Q: What does SevenNet-l3i5 (machine-learned potential) give for Sb2O5 (I4/mmm)?
A: The volume of the unit cell is 265.6 Å³, the number of atoms in the cell is 14 and the volume per atom is 18.97 Å³.